DFT-PBEsol predicts that BaCoIrAs2 (barium cobalt iridium arsenide) (space group F222, no. 22) (remark: doubtful: it relaxed to a cell whose proportions differ from the given one's by over 8%) has a cell volume (20 atoms) of 395.9 Å³.
r2SCAN+rVV10 predicts that In2TiBr6 (indium titanium bromide) (space group P4/mnc, no. 128) has a cell volume of 528.3 Å³, a number of atoms in the cell of 18 and a volume per atom of 29.35 Å³.
DFT-r2SCAN gives PbGe (space group P63mc) a cell volume of 127.2 Å³, a number of atoms in the cell of 4 and a volume per atom of 31.79 Å³.
DFT-PBEsol predicts that Na2Ti3O7 (sodium titanium oxide) (space group P21/m, no. 11) has a cell volume of 288.5 Å³ and a number of atoms in the cell of 24.
DFT-PBEsol gives Pb2Sn2SeSTe2 (space group Pmm2, no. 25) a cell volume of 234.7 Å³ and a number of formula units Z of 1.
PET-MAD-S 1.6 (machine-learned potential) predicts that PtPdSe2S2 (space group P21/c, no. 14) has a cell volume of 269.4 Å³ and a number of atoms in the cell of 12.
DFT-PBE gives ErPrCo2Si4 (space group Immm) a cell volume of 541.1 Å³ and a number of formula units Z of 4.
DFT-r2SCAN gives intermetallic SnBi (space group Cmce, no. 64) a cell volume of 476.1 Å³ and a number of formula units Z of 8.
DFT-r2SCAN predicts that intermetallic TaNi4 (space group R-3m, no. 166) has a cell volume (hexagonal axes, Z = 3) of 184.7 Å³.
rev-vdW-DF2 gives InAl3B2N6 (space group P3m1) a cell volume of 117.8 Å³, a number of formula units Z of 1 and a volume per atom of 9.817 Å³.
DFT-PBE predicts that intermetallic Li5Ga (space group P-3m1, no. 164) has a cell volume (6 atoms) of 101.7 Å³ and a volume per atom of 16.95 Å³.
DFT-PBEsol gives intermetallic Mo4Cu (space group I4/m, no. 87) a cell volume of 147.1 Å³ and a number of formula units Z of 2.
r2SCAN+U gives FeSb3(PO4)6 (space group R3) a cell volume (hexagonal axes) of 1336 Å³, a number of formula units Z of 3 and a volume per atom of 13.10 Å³.
DFT-r2SCAN gives Ag2Zn2GeSiTe6 (space group P21, no. 4) a cell volume of 748.8 Å³, a number of formula units Z of 2 and a volume per atom of 31.20 Å³.
PET-OMAD-S (machine-learned potential) predicts that HfZr3S8 (hafnium zirconium sulfide) (space group C2/m, no. 12) has a cell volume of 443.1 Å³ and a number of atoms in the cell of 24.
DFT-r2SCAN gives Tl2MnF4 (thallium manganese fluoride) (space group I4/mmm, no. 139) a cell volume (14 atoms) of 244.6 Å³.
MS-B86bl gives B1 LaN a cell volume of 149.0 Å³ and a number of atoms in the cell of 8.
DFT-PBEsol gives ferroelectric LiNbO3 (space group R3c) a cell volume (hexagonal axes) of 315.6 Å³ and a number of atoms in the cell of 30.
DFT-r2SCAN gives KI (potassium iodide) (space group P63/mmc, no. 194) a cell volume of 178.9 Å³ and a number of atoms in the cell of 4.
DFT (LDA) predicts that Zn5SSe4 (space group I-4, no. 82) has a cell volume (20 atoms) of 432.1 Å³.
DFT-r2SCAN gives intermetallic Ti4NbIn3 (space group P4/mmm, no. 123) a cell volume (8 atoms) of 147.8 Å³ and a volume per atom of 18.47 Å³.
GFN1-xTB (tight binding) predicts that SnSi3 (tin silicide) (space group P3m1, no. 156) has a cell volume of 96.52 Å³ and a number of atoms in the cell of 4.
DFT (LDA) predicts that Si2Se (space group P21/m, no. 11) has a cell volume of 131.2 Å³ and a number of atoms in the cell of 6.
PET-OMAD-S (machine-learned potential) predicts that Ca2OsH6 (calcium osmium hydride) (space group Fm-3m, no. 225) has a cell volume of 365.2 Å³, a number of atoms in the cell of 36 and a volume per atom of 10.14 Å³.
r2SCAN0 predicts that C14 TiMn2 has a cell volume (Z = 4) of 213.2 Å³.
PET-OMat-S (machine-learned potential) gives InAlSb2 (space group R3m) a cell volume (hexagonal axes, 12 atoms) of 399.0 Å³.
BLYP gives intermetallic Sr8Ca (space group I4/mmm, no. 139) a cell volume of 896.6 Å³ and a number of formula units Z of 2.
RPBE predicts that rock salt PbSe (space group Fm-3m, no. 225) has a cell volume (Z = 4) of 248.5 Å³ and a volume per atom of 31.06 Å³.
r2SCAN+rVV10 gives Pb2Ta2O7 (lead tantalum oxide) (space group Ima2, no. 46) a cell volume (Z = 4) of 619.5 Å³ and a volume per atom of 14.08 Å³.
DFT-r2SCAN predicts that intermetallic NbCo4Ag (space group F-43m, no. 216) (remark: doubtful) has a cell volume (Z = 4) of 308.7 Å³ and a volume per atom of 12.86 Å³.
r2SCAN+rVV10 predicts that intermetallic YNi2Zn3 (space group P6/mmm, no. 191) has a cell volume of 89.14 Å³ and a number of formula units Z of 1.
DFT-r2SCAN gives L21 TiAlRu2 a cell volume (16 atoms) of 222.2 Å³ and a volume per atom of 13.89 Å³.